r²SCAN predicts that CaLa2Rh4As3 (P-4m2) has a C_abs/V of a small sphere in water (400–700 nm) of 11 μm²/μm³ and a C_abs/V of a small sphere in water (700–1350 nm) of 4.4 μm²/μm³.
r²SCAN + SOC predicts that DyCuPb (P63mc) (remark: The undoped crystal's own electrons and holes change the coefficient by 10 μV/K or more up to 10²⁰ per cm³ at 300 K, up to 10²⁰ at 600 K and up to 10²¹ at 900 K, and the second set's often at heavier doping and lower temperature too. Those values, of which some even have their sign reversed, hang on the overlap, and on giving electrons and holes the same relaxation time. r2SCAN can close a real gap. In the DFT code and without spin-orbit coupling, HSE06 gives these bands no gap) has a 300 K conductivity-to-relaxation-time ratio (undoped) of 72 ×10¹⁸ per Ω m s, a 600 K conductivity-to-relaxation-time ratio (undoped) of 72 ×10¹⁸ per Ω m s and a 900 K conductivity-to-relaxation-time ratio (undoped) of 73 ×10¹⁸ per Ω m s.
HSE06 + SOC gives mobile holes (h⁺) in 6R-PbI2 a thermoelectric power (TEP) at 600 K with doping of 1e+18 per cubic centimetre of 615 uV/K, a thermoelectric power (TEP) at 600 K with doping of 1e+19 per cubic centimetre of 420 uV/K, a thermoelectric power (TEP) at 600 K with doping of 1e+20 per cubic centimetre of 254 uV/K and a thermoelectric power (TEP) at 600 K with doping of 1e+21 per cubic centimetre of 156 uV/K.
r²SCAN+rVV10 gives the epitaxial SrF2/Si(111) interface (remark: not checked against measurements) a clamped-ion relative permittivity of the film in the thickness direction of 2.22.
r²SCAN predicts that MgInGa2 (Pmmn) has a bare plasma frequency ωpl of 8.43 eV, an RMS Fermi velocity of 12.0 ×10⁵ m/s, a ρ0λ product of 8.77 ×10⁻¹⁶ Ω m², a lowest free-carrier plasma energy of 7.75 eV, a ħω_p (max) of 9.02 eV and a figure of merit ρλ along the optimal transport axis of 8.01 ×10⁻¹⁶ Ω m².
r²SCAN gives TmOs2Si2 (I4/mmm) a DOS at EF with SOC of 0.54 per eV per atom.
HSE06 predicts that a (20-1)-oriented surface of NbCl4 (C2/m) (outermost layer 3 Cl, subsurface Cl, from the bulk band edges) has a surface electron affinity (EA) of 5.2 eV.
r²SCAN+rVV10 gives CrSbS4 (C2/m) a depth of the monolayer valence band maximum below the vacuum level of 6.68 eV, an electron affinity of the monolayer of 5.90 eV, a layer thickness between outermost atomic planes of 2.88 angstrom, a d_interlayer (bulk) of 5.85 angstrom and a minimum interatomic separation between neighbouring layers of 3.66 angstrom.
HSE06 gives Rb2CdZn2Se4 (C2/m) a calculated Eg of 2.3 eV.
r²SCAN predicts that SrLaGaO4 (I4mm) has a maximum phonon wavenumber of 755 cm-1, a maximum ωLO(Γ) of 697 cm-1, an average phonon frequency of 288 cm-1, a θD (from mean phonon frequency) of 552 K, a maximum phonon gap of 0 cm-1 and a zero-point energy (ZPE) of 53.5 meV atom⁻¹.
r²SCAN with the coupling to phonons gives Ti3Nb2CN4 (R-3m) a r2SCAN Sommerfeld coefficient of 19.74 mJ/(mol K²).
r²SCAN predicts that TiNi14Sn (P4/mmm) has a Fermi-level density of states of 1.12 per eV per atom.